DFT results

crystal, space group, theory, result
Sr2Pd4Sn3Si, P-4m2, r²SCAN, Pd 4d orbital occupancy per atom 9.4; occupied Pd 4d band center relative to the Fermi level -3.38 eV; Sn 5s orbital occupancy per atom 1.5; occupied Sn 5s band center relative to the Fermi level -7.56 eV; Sn 5p orbital occupancy per atom 2.9; occupied Sn 5p band center relative to the Fermi level -2.75 eV
Sc5AuGa2, I4/mcm, r²SCAN, Ga 4p orbital occupancy per atom 2.8; occupied Ga 4p band center relative to the Fermi level -2.05 eV